First-principles data

formula & space group & functional & remark & result \\
\hline
Ca$_8$Ga$_2$Ge & C2/m, No. 12 & r2SCAN meta-GGA & - & elastic stiffness C44 28.0 GPa; elastic stiffness C55 10.2 GPa; elastic stiffness C66 26.9 GPa; elastic stiffness C15 -8.2 GPa; elastic stiffness C25 1.1 GPa; elastic stiffness C35 -2.6 GPa \\
W$_2$NiP$_3$ & C2/m, No. 12 & r2SCAN meta-GGA & - & elastic stiffness C11 400 GPa; elastic stiffness C12 141 GPa; elastic stiffness C13 133 GPa; elastic stiffness C22 280 GPa; elastic stiffness C23 164 GPa; elastic stiffness C33 411 GPa \\
C$_7$H$_7$BrO & P2$_1$, No. 4 & r2SCAN+rVV10 & - & elastic stiffness C11 16.1 GPa; elastic stiffness C12 11.7 GPa; elastic stiffness C13 8.9 GPa; elastic stiffness C22 21.8 GPa; elastic stiffness C23 10.1 GPa; elastic stiffness C33 18.7 GPa \\
Fe2RuIr6 & P-1 & r2SCAN meta-GGA & - & elastic stiffness C11 521 GPa; elastic stiffness C12 200 GPa; elastic stiffness C13 178 GPa; elastic stiffness C22 534 GPa; elastic stiffness C23 196 GPa; elastic stiffness C33 546 GPa \\
Ba$_6$Ga$_2$O & P2$_1$/c, No. 14 & r2SCAN meta-GGA & - & elastic stiffness C44 14.0 GPa; elastic stiffness C55 10.3 GPa; elastic stiffness C66 10.7 GPa; elastic stiffness C15 -0.6 GPa; elastic stiffness C25 -0.4 GPa; elastic stiffness C35 2.3 GPa \\
lithium orthogermanate & Cmcm, No. 63 & r2SCAN meta-GGA & - & elastic stiffness C11 173 GPa; elastic stiffness C12 47.1 GPa; elastic stiffness C13 55.3 GPa; elastic stiffness C22 152 GPa; elastic stiffness C23 57.3 GPa; elastic stiffness C33 177 GPa \\
Y$_4$ZnSe$_2$S & P2/m, No. 10 & r2SCAN meta-GGA & - & elastic stiffness C11 130 GPa; elastic stiffness C12 40.1 GPa; elastic stiffness C13 49.1 GPa; elastic stiffness C22 134 GPa; elastic stiffness C23 55.6 GPa; elastic stiffness C33 118 GPa \\
Ca$_2$BiInO$_6$ & P2$_1$/c, No. 14 & r2SCAN meta-GGA & - & elastic stiffness C44 75.9 GPa; elastic stiffness C55 56.0 GPa; elastic stiffness C66 68.8 GPa; elastic stiffness C15 -0.5 GPa; elastic stiffness C25 -0.5 GPa; elastic stiffness C35 2.8 GPa \\
BaFe$_2$AsN$_2$ & P2$_1$/m, No. 11 & r2SCAN meta-GGA & elastically unstable & elastic stiffness C11 70.9 GPa; elastic stiffness C12 13.8 GPa; elastic stiffness C13 33.8 GPa; elastic stiffness C22 144 GPa; elastic stiffness C23 18.2 GPa; elastic stiffness C33 80.3 GPa \\
Li$_3$NpS$_4$ & P2/c, No. 13 & r2SCAN meta-GGA & - & elastic stiffness C46 -3.9 GPa \\
VSb(PO4)2 & P21/m & r2SCAN+U & - & elastic stiffness C11 77.2 GPa; elastic stiffness C12 14.5 GPa; elastic stiffness C13 49.3 GPa; elastic stiffness C22 106 GPa; elastic stiffness C23 32.9 GPa; elastic stiffness C33 161 GPa \\
FeTi$_3$V$_2$(PO$_4$)$_6$ & R3, No. 146 & r2SCAN+U & - & elastic stiffness C15 -1.7 GPa \\
Sr$_3$Au$_4$Zn$_2$ & C2/m, No. 12 & r2SCAN meta-GGA & - & elastic stiffness C11 71.9 GPa; elastic stiffness C12 50.1 GPa; elastic stiffness C13 36.1 GPa; elastic stiffness C22 99.8 GPa; elastic stiffness C23 46.4 GPa; elastic stiffness C33 83.6 GPa \\
BaSrAl$_2$Ge$_2$ & P-3m1, No. 164 & r2SCAN meta-GGA & - & elastic stiffness C11 121 GPa; elastic stiffness C12 32.8 GPa; elastic stiffness C13 20.8 GPa; elastic stiffness C33 70.5 GPa; elastic stiffness C44 35.5 GPa; elastic stiffness C14 -3.0 GPa \\
MoFeRh$_2$ & I4/mmm, No. 139 & r2SCAN meta-GGA & - & elastic stiffness C11 327 GPa; elastic stiffness C12 211 GPa; elastic stiffness C13 190 GPa; elastic stiffness C33 409 GPa; elastic stiffness C44 148 GPa; elastic stiffness C66 192 GPa \\
C$_8$H$_{12}$ClN$_3$O & P-1, No. 2 & r2SCAN+rVV10 & - & elastic stiffness C11 20.4 GPa; elastic stiffness C12 11.6 GPa; elastic stiffness C13 18.2 GPa; elastic stiffness C22 30.3 GPa; elastic stiffness C23 16.5 GPa; elastic stiffness C33 29.2 GPa \\
VW$_2$Ir$_3$ & Pmmm, No. 47 & r2SCAN meta-GGA & - & elastic stiffness C44 201 GPa; elastic stiffness C55 87.5 GPa; elastic stiffness C66 221 GPa \\
HoCuS2 & Pnma & r2SCAN meta-GGA & - & elastic stiffness C44 25.5 GPa; elastic stiffness C55 45.2 GPa; elastic stiffness C66 26.5 GPa \\
Zr$_4$In$_2$CP & P-3m1, No. 164 & r2SCAN meta-GGA & - & elastic stiffness C11 206 GPa; elastic stiffness C12 67.9 GPa; elastic stiffness C13 71.7 GPa; elastic stiffness C33 195 GPa; elastic stiffness C44 77.0 GPa; elastic stiffness C14 6.6 GPa \\
MgVSiO$_5$ & P1, No. 1 & r2SCAN+U & - & elastic stiffness C24 10.7 GPa; elastic stiffness C25 7.0 GPa; elastic stiffness C26 -41.1 GPa; elastic stiffness C34 5.5 GPa; elastic stiffness C35 23.1 GPa; elastic stiffness C36 -16.5 GPa \\
NiTe$_2$O$_5$ & Pnma, No. 62 & r2SCAN+U & - & elastic stiffness C11 95.6 GPa; elastic stiffness C12 36.9 GPa; elastic stiffness C13 54.8 GPa; elastic stiffness C22 89.9 GPa; elastic stiffness C23 37.3 GPa; elastic stiffness C33 72.6 GPa \\
Ta2Cr3Si & R-3m & r2SCAN meta-GGA & - & elastic stiffness C11 451 GPa; elastic stiffness C12 172 GPa; elastic stiffness C13 141 GPa; elastic stiffness C33 485 GPa; elastic stiffness C44 139 GPa; elastic stiffness C14 7.2 GPa \\
Pt4Cu3Ga2 & C2/m & r2SCAN meta-GGA & - & elastic stiffness C44 73.1 GPa; elastic stiffness C55 45.0 GPa; elastic stiffness C66 88.0 GPa; elastic stiffness C15 43.7 GPa; elastic stiffness C25 -26.0 GPa; elastic stiffness C35 -9.9 GPa \\
Mn$_2$HfF$_8$ & C2/m, No. 12 & r2SCAN+U & - & elastic stiffness C11 128 GPa; elastic stiffness C12 23.7 GPa; elastic stiffness C13 44.4 GPa; elastic stiffness C22 161 GPa; elastic stiffness C23 45.7 GPa; elastic stiffness C33 88.3 GPa \\